According to DFT-r2SCAN, MgAg2ZnIn (space group P3m1) has a magnitude of CQ(Zn) of 14.3 MHz, a position of the highest-frequency peak in the zinc NQR spectrum of 4.30 MHz, an In-site Vzz of -13.2 ×10²¹ V/m², an EFG asymmetry (In) of 0.00, a magnitude of CQ(In) of 246 MHz and a position of the highest-frequency peak in the indium NQR spectrum of 41.0 MHz. At the r2SCAN+rVV10 level, monoclinic KNH₂ (space group P2₁/m) shows a magnitude of CQ(N) of 3.82 MHz, a position of the highest-frequency peak in the nitrogen NQR spectrum of 3.59 MHz, a H-site Vzz of 3.78 ×10²¹ V/m², an EFG asymmetry (H) of 0.13, a magnitude of CQ(H) of 0.261 MHz and a position of the highest-frequency peak in the hydrogen NQR spectrum of 0.204 MHz. According to r2SCAN+rVV10, orthorhombic Ba₂SrPt (space group Cmmm) has a magnitude of CQ(Sr) of 55.2 MHz and a position of the highest-frequency peak in the strontium NQR spectrum of 9.20 MHz. According to DFT-r2SCAN, Nb3Fe5Co3Al (space group P3m1) has a magnitude of CQ(Al) of 0.643 MHz and a position of the highest-frequency peak in the aluminum NQR spectrum of 0.193 MHz. At the DFT-r2SCAN level, tetragonal CaLaAg₄Si₄ (space group P4/mmm) shows a magnitude of CQ(La) of 30.4 MHz, a position of the highest-frequency peak in the lanthanum NQR spectrum of 6.51 MHz, an Ag-site Vzz of -2.95 ×10²¹ V/m² and an EFG asymmetry (Ag) of 0.56. At the r2SCAN+rVV10 level, CsRbHgBr4 (space group P21/m) shows a magnitude of CQ(Rb) of 9.59 MHz and a position of the highest-frequency peak in the rubidium NQR spectrum of 4.93 MHz. According to DFT-r2SCAN, rhombohedral CaMg₂Au₂Zn₂ (space group R-3m) has a magnitude of CQ(Mg) of 0.317 MHz, a position of the highest-frequency peak in the magnesium NQR spectrum of 0.095 MHz, a Zn-site Vzz of 9.64 ×10²¹ V/m², an EFG asymmetry (Zn) of 0.00, a magnitude of CQ(Zn) of 28.4 MHz and a position of the highest-frequency peak in the zinc NQR spectrum of 8.53 MHz. At the DFT-r2SCAN level, orthorhombic Fe₂ZrIn (space group Pmma) shows a magnitude of CQ(In) of 107 MHz and a position of the highest-frequency peak in the indium NQR spectrum of 17.6 MHz. According to DFT-r2SCAN, SrCaNi10 (space group Pmmm) has a magnitude of CQ(Ca) of 2.41 MHz and a position of the highest-frequency peak in the calcium NQR spectrum of 0.517 MHz. According to DFT-r2SCAN, tetragonal ordered Zr₂Ga₀.₅Al₀.₅ (space group P4/mcc) has a magnitude of CQ(Ga) of 31.2 MHz, a position of the highest-frequency peak in the gallium NQR spectrum of 15.6 MHz, an Al-site Vzz of 1.50 ×10²¹ V/m², an EFG asymmetry (Al) of 0.00, a magnitude of CQ(Al) of 5.32 MHz and a position of the highest-frequency peak in the aluminum NQR spectrum of 1.60 MHz. According to DFT-r2SCAN, YSiBO5 (space group P3121) has a magnitude of CQ(B) of 0.675 MHz and a position of the highest-frequency peak in the boron NQR spectrum of 0.360 MHz. According to DFT-r2SCAN, trigonal ordered Hf₀.₅Zr₀.₅ZnGa (space group P-3m1) has a magnitude of CQ(Zr) of 43.5 MHz, a position of the highest-frequency peak in the zirconium NQR spectrum of 13.0 MHz, a Zn-site Vzz of 3.21 ×10²¹ V/m², an EFG asymmetry (Zn) of 0.00, a magnitude of CQ(Zn) of 9.46 MHz and a position of the highest-frequency peak in the zinc NQR spectrum of 2.84 MHz.